According to DFT (r2SCAN), LiIrP2 (P63/mmc) has a V/N of 13.8 Å^3/atom.